Simulation summary

compound  case  method  lattice thermal conductivity κL in the a direction [W/(m·K)]  phonon thermal conductivity along b [W/(m·K)]  lattice thermal conductivity κl in the c direction [W/(m·K)]
1:2 ordered perovskite Ba₃MgTa₂O₉  at a temperature of 300 K  r²SCAN  6.4  6.4  5.6